Computed values

compound; space group; theory; shortest Ge–Ge distance [Å]; minimum Ge–Bi interatomic distance [Å]; minimum Sr–Ge interatomic distance [Å]
BiGe2Sr2; Cmmm, #65; r2SCAN+rVV10; 2.54; 3.02; 3.28